DFT results

Y2ZnSe4 (Fd-3m), Zr on Y's site, in the growth that favours it most
functional: r2SCAN+rVV10 with HSE06 band edges
remark: Its formation energy is below zero at every Fermi level, so either the crystal takes up this defect in bulk, or a competing phase that would limit it isn't listed
formation energy with Fermi level at valence band top (charge +1): -1.29 eV
formation energy with Fermi level at valence band top (charge 0): -0.25 eV

cadmium mercury zinc selenide (Cd2Hg2ZnSe5) (Cm, monoclinic), -1.5% biaxial strain in the (001) plane
functional: DFT (PBEsol)
volume: 26.8 Å³/atom

Zr-Pt-In compound ZrPtIn5 (P4/mmm, tetragonal)
functional: DFT (r2SCAN)
nearest neighbours (Pt–In): 2.77 Å
nearest neighbours (In–In): 3.04 Å
nearest neighbours (Zr–In): 3.12 Å

Ti-Nb-In compound TiNbIn (I4mm, tetragonal), on the lattice of HfNbIn
functional: DFT (r2SCAN)
mean distance to the nearest neighbour: 2.936 Å
mean distance from the Ti site to its 14 nearest neighbours: 3.180 Å

Lu-Pt-Ga compound Lu2Pt2Ga (C2/m, monoclinic)
functional: vdW-DF2
calculated band gap: 0.00 eV

Lu-Co-In compound LuCoIn2 (Cmcm, orthorhombic)
functional: DFT (r2SCAN)
density: 9.51 g/cm³
energy above competing phases: 81 meV/atom
cohesive energy: 3.74 eV/atom
states at Fermi level: 0.43 per eV per atom

lanthanum cerium platinum antimonide (LaCePt2Sb2) (P3m1, trigonal)
functional: r2SCAN+rVV10
nearest neighbours (Pt–Sb): 2.65 Å
nearest neighbours (Ce–Pt): 3.16 Å
nearest neighbours (La–Pt): 3.22 Å

sodium lanthanum neptunium selenide (Na3La2NpSe6) (C2/m, monoclinic)
functional: r2SCAN+rVV10
magnetic moment: 0.00 μB/atom

strontium nickel ruthenium oxide (Sr6NiRu2O12) (C2/m, monoclinic)
functional: r2SCAN+U and HSE06
electronic permittivity: 4.97
ionic permittivity: 12.7
refractive index: 2.23
birefringence: 0.172
reflectance below the gap: 0.145
electronic polarisability: 39.1 Å³ per formula unit

mercury fluoride (Hg2F5) (P-1, triclinic)
functional: hybrid DFT (HSE06)
sizes of the largest moments within atomic spheres (Hg): 0.33 μB
sizes of the largest moments within atomic spheres (F): 0.17 μB

Ca-Ni-In-Sn compound Ca2Ni4InSn3 (P-4m2, tetragonal)
functional: DFT (r2SCAN)
formation energy: -0.38 eV/atom

yttrium aluminum sulfide (YAlS3) (Pnma, orthorhombic)
functional: DFT (r2SCAN)
density: 3.66 g/cm³
energy above competing phases: 46 meV/atom
cohesive energy: 5.11 eV/atom

scandium gold oxide (Sc3AuO) (I4/mcm, tetragonal), (101) surface plane
functional: DFT (r2SCAN)
work function: 4.06 eV

La3AsS6 (Cmc21, orthorhombic), at 300 K
functional: r2SCAN+rVV10
isochoric heat capacity: 1.43 MJ/(m³ K)
cubic forces at classical thermal displacements percent of harmonic: 19

body-centered orthorhombic BeH2, no spin
functional: r2SCAN+rVV10
formation energy: -0.10 eV/atom
measured: BeH2 (phase not stated): formation enthalpy -4.6 kcal/mol (298.15 K)

Si/Si0.84375Ge0.15625 on Si0.75Ge0.25(110)
functional: HSE06 + SOC
electron barrier from the first layer into the second: 0.085 eV
hole barrier from the first layer into the second: -0.085 eV
calculated first layer's gap: 1.052 eV
calculated second layer's gap: 1.053 eV